Simulation summary

According to r²SCAN, Ca3MoN4 (space group Pmn21) has a bulk modulus K of 88 GPa.
According to PET-OMat-S (machine-learned potential), ZnAlSbTe (space group R3m) has a bulk modulus K of 46 GPa.